Simulation summary

## tetragonal InAu3Pd4 (space group P4/mmm, tetragonal)
r²SCAN results
shear elastic modulus: 38 GPa
Young's modulus: 106 GPa

## triclinic SnCsS3 (space group P-1, triclinic)
r2SCAN+rVV10 results
shear elastic modulus: 8.9 GPa
Young's modulus: 23.2 GPa
transverse contraction ratio: 0.30
density: 3.83 g/cc
bulk modulus under hydrostatic loading: 9.9 GPa
universal anisotropy index (5G_V/GR + KV/KR − 6): 11
experiment: density = 3.78 g/cm³ (triclinic, single crystal, X-ray density)

## Ir5Ge7 (space group I4mm)
r²SCAN results
shear elastic modulus: 66.9 GPa
Young's modulus: 179 GPa
transverse contraction ratio: 0.34
density: 12.3 g/cc
bulk modulus under hydrostatic loading: 187 GPa
universal anisotropy index (5G_V/GR + KV/KR − 6): 0.76

## orthorhombic NiCoV2Nb2 (space group Amm2, orthorhombic)
r²SCAN results
shear elastic modulus: 76.3 GPa
Young's modulus: 203 GPa
transverse contraction ratio: 0.33
density: 8.10 g/cc
bulk modulus under hydrostatic loading: 195 GPa
universal anisotropy index (5G_V/GR + KV/KR − 6): 0.04

## hexagonal Ca3Be6B5O16F (space group P6_3/m, hexagonal)
r²SCAN results
shear elastic modulus: 90.5 GPa
Young's modulus: 227 GPa
transverse contraction ratio: 0.25
density: 3.10 g/cc
bulk modulus under hydrostatic loading: 154 GPa
universal anisotropy index (5G_V/GR + KV/KR − 6): 0.51

## monoclinic NH4SnSO4F (space group P2_1/c, monoclinic)
r2SCAN+rVV10 results
shear elastic modulus: 12.2 GPa
Young's modulus: 31.6 GPa
transverse contraction ratio: 0.30
density: 3.09 g/cc
bulk modulus under hydrostatic loading: 24.0 GPa
universal anisotropy index (5G_V/GR + KV/KR − 6): 0.96

## orthorhombic Hf3C2N (space group Immm, orthorhombic)
r²SCAN results
shear elastic modulus: 207 GPa
Young's modulus: 490 GPa
transverse contraction ratio: 0.18
density: 13 g/cc
bulk modulus under hydrostatic loading: 259 GPa
universal anisotropy index (5G_V/GR + KV/KR − 6): 0.01

## KNb4O5F (space group P4/mmm)
r²SCAN results
shear elastic modulus: 96.4 GPa
Young's modulus: 241 GPa
transverse contraction ratio: 0.25
density: 5.83 g/cc
bulk modulus under hydrostatic loading: 151 GPa
universal anisotropy index (5G_V/GR + KV/KR − 6): 1.4